| formula | space group | system | functional | remark | result | experimental value |
|---|---|---|---|---|---|---|
| V₂NbCu₇Li₂Te₁₂ | Cmm2 | - | DFT-r2SCAN | - | V/N 27.1 Å3/atom | - |
| LiRu₃O₈ (lithium ruthenium oxide) | P2₁/c | - | DFT-r2SCAN | - | distance to the convex hull 0.0 meV/atom; cohesive energy 4.83 eV/atom; mass density 5.75 g/cc | - |
| Tm-Fe-Al compound TmFe₄Al₈ | I4/mmm | - | DFT-r2SCAN | - | μ_Tm (excl. 4f moments) -0.11 Bohr magnetons; μ_Fe (excl. 4f moments) 1.97 Bohr magnetons | - |
| Sr3CaMn2FeO10 | I4mm | - | r2SCAN+U | metallic, and in good metals electrons carry most of the heat | bulk/shear modulus ratio 1.62; longitudinal elastic wave velocity (v_l) 7.34 km s⁻¹; S-wave velocity V_S 4.27 km s⁻¹; Debye velocity 4.74 km s⁻¹; Θ_D 622 K; minimum lattice thermal conductivity 1.7 W m-1 K-1 | - |
| MnWO₄ (manganese tungsten oxide) | P2₁/c | - | r2SCAN+U | - | single-crystal elastic constant C44 146 GPa; single-crystal elastic constant C55 81.8 GPa; single-crystal elastic constant C66 118 GPa; single-crystal elastic constant C15 20.5 GPa; single-crystal elastic constant C25 -28.5 GPa; single-crystal elastic constant C35 -14.3 GPa | - |
| GaAlN₂ (gallium aluminum nitride) | Pna2₁ | (010) surface | DFT-r2SCAN | - | surface formation energy 2.24 J/m² | - |
| PdTe₂ (palladium ditelluride) | Cmc2₁ | - | r2SCAN+rVV10 | - | electron affinity (EA) of a single layer 4.49 eV; out-of-plane distance between a layer's outermost nuclei 2.80 Å; repeat distance per layer in the bulk 5.51 Å; d_min (interlayer, atom to atom) 3.57 Å | - |
| VO₂ (vanadium(IV) oxide) | C2/c | - | r2SCAN+U | - | mass density 3.85 g/cc; energy relative to competing phases 22 meV/atom | VO2 (P21/c): density = 4.65 g/cm³ (specific gravity) |
| Rh₂Te (rhodium telluride) | P31m | - | DFT-HSE06 | - | DOS within ~0.4 eV of E_F 0.382 states/eV per atom | - |
| NiCsAsO₄ | R3̄ | - | r2SCAN+U | - | hole effective mass m_h* in the (001) plane 10 m_e | - |
| Ti2Ru3In | P4/mmm | - | DFT (LDA) | doubtful: it includes the strain energy of another functional's geometry | formation energy -0.51 eV/atom | - |
| CuAu-type GaInP₂ | - | small hole polaron | DFT-r2SCAN | no self-trapped carrier was found | E_ST 0.00 eV | - |
| Mg₃CaGeN₄ | Cm | C_N defect, Wyckoff site 2a, x = 0.14, y = 0, z = 0.54 | r2SCAN with HSE06 band edges | - | emission FWHM at 300 K for electron capture in charge state 0 0.52 eV | - |
| Co₂Ni₃B₂ (cobalt nickel boride) | C2/c | - | DFT-r2SCAN | the magnetic order is undecided | maximum atomic magnetic moment μ_max 1.44 Bohr magnetons; J_s 0.58 T; magnitude of the spin polarization at the Fermi level 33 %; FM stabilisation energy against the most favourable competing order 1 meV per magnetic atom | - |
| V-Ni-Cu compound VNi₁₅Cu₄ | P4/mmm | - | DFT-r2SCAN | - | average Bader volume per V atom 8.9 Å3; average Bader volume per Ni atom 10.9 Å3; average Bader volume per Cu atom 10.5 Å3 | - |
| In₂Ba₃GeSi | Imm2 | - | DFT-r2SCAN | - | shear modulus 21.6 GPa; Young's modulus 53.8 GPa; Poisson's ratio ν 0.24; mass density 5.12 g/cc; modulus of hydrostatic compression 34.8 GPa; universal elastic anisotropy index 0.43 | - |